Formula; Space group; Functional; Remark; Result
Cu2AuMg; I-4m2, #119; DFT (r2SCAN); -; "cell volume V (Z = 2) 115.1 Å³; volume per atom 14.38 Å³"
CuAg2Sr; R3m, #160; r2SCAN+SOC; -; "unit cell volume (hexagonal axes) 280.5 Å³; number of atoms in the cell 12; volume per atom 23.38 Å³"
HgCu2SiS4; Pc, #7; DFT (PBEsol); -; "unit cell volume (Z = 2) 300.6 Å³; volume per atom 18.79 Å³"
UNiC2; P4/nmm; DFT (r2SCAN); doubtful; "unit cell volume 89.91 Å³; number of atoms in the cell 8"
Ga2CuAgSe4; Amm2, #38; PET-MAD-S 1.6 (machine-learned potential); -; "unit cell volume 373.6 Å³; number of atoms in the cell 16; volume per atom 23.35 Å³"
LaLuY2O6; Pm; SevenNet-l3i5 (machine-learned potential); -; unit cell volume (10 atoms) 143.3 Å³
ZrScF6; Fm-3m, #225; DFT-LDA; -; "volume of the conventional unit cell (32 atoms) 531.0 Å³; volume per atom 16.59 Å³"
AlBAsSb; R3m; SevenNet-0 (machine-learned potential); doubtful: it relaxed to a cell whose proportions differ from the given one's by over 8%; "unit cell volume (hexagonal axes, Z = 3) 242.1 Å³; volume per atom 20.17 Å³"
CrTi3N; Pm-3m, #221; DFT (r2SCAN); -; "volume of the conventional unit cell 70.50 Å³; number of atoms in the cell 5"
ZnV2S4; Fd-3m; DFT (r2SCAN); -; unit cell volume (Z = 8) 1016 Å³
Al2AsSb; P3m1, #156; SevenNet-0+D3(BJ) (machine-learned potential); -; "cell volume 102.9 Å³; number of formula units Z 1; volume per atom 25.72 Å³"
CdCl2; R-3m, #166; r2SCAN+rVV10; -; "cell volume (hexagonal axes) 222.0 Å³; number of formula units Z 3"
Ga3Pd7; C2/m, #12; DFT (r2SCAN); -; "unit cell volume 293.0 Å³; number of formula units Z 2"
Hg6STe5; P3m1, #156; DFT-LDA; -; cell volume V (12 atoms) 381.1 Å³
SrCaSi; P4/nmm; r2SCAN+rVV10; -; "volume of the unit cell 185.7 Å³; number of atoms in the cell 6"
RbSbO2; C2/c, #15; DFT (PBEsol); -; "unit cell volume (16 atoms) 331.4 Å³; volume per atom 20.71 Å³"
BeLuRbF6; P21/m, #11; hybrid DFT (HSE06); -; unit cell volume (18 atoms) 247.3 Å³
V2Mg3O5; C2/m, #12; r2SCAN+U; -; cell volume V (20 atoms) 192.2 Å³
ZnPb3S4; R-3m, #166; DFT (PBEsol); -; "unit cell volume (hexagonal axes) 551.3 Å³; number of formula units Z 3; volume per atom 22.97 Å³"
NiCsO3; P63/mmc, #194; r2SCAN+U; -; unit cell volume (Z = 2) 167.2 Å³
Zn8SO7; P3m1, #156; DFT (PBEsol); -; cell volume (16 atoms) 200.7 Å³
Ge3Si; Pmma, #51; r2SCAN+SOC; -; "unit cell volume 176.3 Å³; number of atoms in the cell 8"
InSbO2; R-3m; DFT-LDA; -; "volume of the unit cell (hexagonal axes) 189.0 Å³; number of formula units Z 3; volume per atom 15.75 Å³"
Al6Rh5Fe; P-3m1, #164; DFT (r2SCAN); -; volume of the unit cell (Z = 1) 155.4 Å³